DFT results

orthorhombic MoCrCo (Imma) by r²SCAN → density of states at the Fermi level 0.65 per eV per atom